Al(001) on SiC(110) (zinc blende structure) by r2SCAN+rVV10 (remark: this method failed its lab check) -> work of interfacial separation per unit area 2.60 J/m^2, min(W_sep, 2γ_metal) 2.39 J/m^2, Young–Dupré contact angle 0 ° [experimental value: Al on SiC: work of adhesion 1.45 J/m² (1373 K, liquid metal)]
tetragonal ZnSnAs2(101)/tetragonal CdSnAs2(101), lattice match 3 by r2SCAN+rVV10 -> interface separation work (W_sep) 1.41 J/m^2, shortest cross-interface distance d_min 2.48 Å, potential step due to the interface dipole 0.18 eV
rhombohedral NiTiO3(0001)/B3 AlSb(111)A, lattice match 2 by r2SCAN+rVV10 -> interface separation energy 1.70 J/m^2, shortest film–substrate distance 1.82 Å, interfacial dipole shift -1.06 eV
hexagonal TiSe(10-10)/InSe(0001) (P6_3/mmc) by r2SCAN+rVV10 (remark: this method failed a lab check: work of separation) -> interface separation energy 0.269 J/m^2
cubic perovskite RbCaF3(100)/orthorhombic perovskite BaTiO3(100) by r2SCAN+rVV10 -> interface separation energy 1.19 J/m^2, shortest film–substrate distance 1.99 Å, interfacial dipole shift -1.78 eV
W5Si3-type V5Si3(110)/rhombohedral Sb(01-15) by r2SCAN+rVV10 -> interface separation energy 2.19 J/m^2, shortest film–substrate distance 2.62 Å, contact potential -0.13 eV
tetragonal Cu2CdSiTe4(001)/orthorhombic Rh2S3(100) by r2SCAN+rVV10 -> interface separation energy 1.05 J/m^2, shortest film–substrate distance 2.31 Å, interfacial dipole shift -0.708 eV
P63/mmc AuSn(0001) on Pnma Sb2S3(100) by r2SCAN+rVV10 (remark: this method failed a lab check: work of separation) -> interface separation energy 0.23 J/m^2
hexagonal Ti2InN(0001)/α-Ti3AlC2(0001) by r2SCAN+rVV10 -> interface separation energy 4.80 J/m^2, shortest film–substrate distance 2.83 Å, contact potential 0.485 eV
orthorhombic Y4C5(010)/hexagonal BN(0001) by r2SCAN+rVV10 (remark: this method failed a lab check: work of separation) -> interface separation energy 0.521 J/m^2
Co(0001) in contact with rutile-type RuO2(110) by r2SCAN+rVV10 (remark: this method failed its lab check) -> work of interfacial separation per unit area 2.43 J/m^2, min(W_sep, 2γ_metal) 2.43 J/m^2, Young–Dupré contact angle 93 °
hexagonal InGaO3(0001)/hexagonal ZnO(0001)B, lattice match 2 by r2SCAN+rVV10 -> interface separation energy 1.47 J/m^2, shortest film–substrate distance 1.85 Å
Pd(111) on NaTaO3(001) (orthorhombic perovskite structure) by r2SCAN+rVV10 (remark: this method failed a lab check: a work of adhesion's change between two substrates) -> work of interfacial separation per unit area 1.00 J/m^2, min(W_sep, 2γ_metal) 1.00 J/m^2, Young–Dupré contact angle 118 °
P63/mmc GaS(0001) on I-42d CuInTe2(001) by r2SCAN+rVV10 -> interface separation energy 0.13 J/m^2, shortest film–substrate distance 3.52 Å, interfacial dipole shift -0.03 eV
hexagonal WN(10-10)/orthorhombic AlInN2(010) [wurtzite (10-10)] by r2SCAN+rVV10 (remark: this method failed a lab check: work of separation) -> interface separation energy 1.87 J/m^2
orthorhombic LiC(011)/orthorhombic Sb2Se3(101), lattice match 2 by r2SCAN+rVV10 -> interface separation energy 0.229 J/m^2, shortest film–substrate distance 2.64 Å, interfacial dipole shift -0.539 eV
Na(110) in contact with TiO2-ended cubic perovskite-type SrTiO3(001) by r2SCAN+rVV10 (remark: this method failed a lab check: a work of adhesion's change between two substrates) -> work of interfacial separation per unit area 1.47 J/m^2, min(W_sep, 2γ_metal) 0.53 J/m^2, Young–Dupré contact angle 0 °
cubic CsH(110)/trigonal Si3N4(10-10) by r2SCAN+rVV10 -> interface separation energy 2.16 J/m^2, shortest film–substrate distance 1.50 Å, interfacial dipole shift -3.05 eV
MAX-phase V2GaC(0001)/TaN(11-20) (P-6m2) by r2SCAN+rVV10 -> interface separation energy 4.83 J/m^2, shortest film–substrate distance 2.08 Å, contact potential 0.17 eV
hexagonal Ho(10-11)/body-centered cubic Ta(110) by r2SCAN+rVV10 -> interface separation energy 3.08 J/m^2, shortest film–substrate distance 2.97 Å, contact potential -1.68 eV
orthorhombic CaB2O4(001)/monoclinic SrBi2O4(100) by r2SCAN+rVV10 -> interface separation energy 0.30 J/m^2, shortest film–substrate distance 2.70 Å, interfacial dipole shift 0.69 eV
bcc Cr(110)/face-centered cubic Au(110), lattice match 2 by r2SCAN+rVV10 -> interface separation energy 3.70 J/m^2, shortest film–substrate distance 2.65 Å, contact potential -0.124 eV
B1 ErAs(100)/hcp Er(10-10) by r2SCAN+rVV10 -> interface separation energy 1.68 J/m^2, shortest film–substrate distance 2.73 Å, contact potential 0.523 eV
tetragonal AlGaAs2(100) [zincblende (110)]/orthorhombic Bi2S3(100) by r2SCAN+rVV10 -> interface separation energy 0.554 J/m^2, shortest film–substrate distance 2.39 Å, interfacial dipole shift 0.696 eV